First-principles data

TiPd8Ge2 in C2/m by r2SCAN meta-GGA -> field gradient Vzz (Ti) -2.42 ×10²¹ V/m², field gradient's asymmetry (Ti) 0.06, quadrupole coupling size (Ti) 14.4 MHz, highest NQR line (Ti) 3.09 MHz, field gradient Vzz (Ge) 5.93 ×10²¹ V/m², field gradient's asymmetry (Ge) 0.51